First-principles data

1. Mg<sub>2</sub>ZnP<sub>2</sub> (space group P3m1): r²SCAN E<sub>nonpolar</sub> − E<sub>polar</sub> 241 meV/atom